DFT results

| crystal | space group | functional | result |
|---|---|---|---|
| Ag₃VF₈ | C222 | r²SCAN | E above hull 83 meV per atom; E_coh 3.70 eV per atom; calculated density 4.11 g/cm³ |
| NaAu3ZrSe4 | P-43m | r2SCAN+rVV10 | E above hull 173 meV per atom; E_coh 3.90 eV per atom; calculated density 7.15 g/cm³; formation energy per atom including spin-orbit coupling -0.629 eV per atom |